Computed values

At the BEEF-vdW level, KSnH (potassium tin hydride) in P21/m shows an aggregate shear-wave velocity VS of 1.701 km/s and an elastic Debye temperature θD of 182.0 K.

According to GGA-PBEsol, the Ru-Rh-Sn compound RuRh3Sn8 in P422 has an aggregate shear-wave velocity VS of 2.525 km/s and an elastic Debye temperature θD of 312.7 K.

At the PET-MAD-S 1.6 (machine-learned potential) level, InTlF6 (indium thallium fluoride) in P-3 (remark: doubtful: it relaxed to a cell whose proportions differ from the given one's by over 8%) shows an aggregate shear-wave velocity VS of 1.731 km/s and an elastic Debye temperature θD of 231.7 K.

At the PET-OMat-S (machine-learned potential) level, TaNbAs2 in Pc shows an aggregate shear-wave velocity VS of 3.009 km/s and an elastic Debye temperature θD of 382.3 K.